Within r²SCAN, CuNbO3 (R-3) is found to have a hole mass (in the ab plane) of 9.1 m_e and a hole mass (along c) of 9.5 m_e. Within r2SCAN+rVV10 shifted to the HSE06 gap, TeSe2 (P21/c, no. 14) is found to have a calculated onset above band gap of 0.25 eV, an onset of direct absorption at 10 per μm of 1.86 eV, a direct absorption at 589 nm of 18 per μm and an efficiency of an ideal solar cell 0.5 μm thick by direct absorption of 25.9 %. Within HSE06 with spin-orbit coupling where it matters, averaged at 300 K, over all directions, CaP (P-62m, no. 189) is found to have a mean hole mass in HSE06 of 0.52 mₑ. Si3BC3S (P-3m1, no. 164) was studied in HSE, where its calculated least direct gap equals 3.33 eV. amorphous Mg39Al35Si26 oxide was studied in r2SCAN+rVV10 (remark: a learned potential made the glass), where its harmonic heat capacity (500 K) equals 1.03 J/(g K) and its harmonic heat capacity (600 K) equals 1.08 J/(g K). CrSiTe3 (R-3) (at 300 K) was studied in r2SCAN+rVV10, where its median speed (heat carriers along the worst direction) equals 0.99 km/s and its median lifetime (heat carriers along the worst direction) equals 62 ps. SrAu2Sb2 (P4/nmm, no. 129) was studied in r2SCAN+rVV10, where its states at the Fermi level per eV per atom of its element (Sr 4d) equals 0.20, its states at the Fermi level per eV per atom of its element (Au 5d) equals 0.12, its states at the Fermi level per eV per atom of its element (Sb 5s) equals 0.036 and its states at the Fermi level per eV per atom of its element (Sb 5p) equals 0.47. L12 VRh3 (under uniaxial strain of +2.4% in the [001] direction) was studied in r²SCAN, where its lowest optical phonon at the zone centre (negative if imaginary) equals 102.1 cm⁻¹.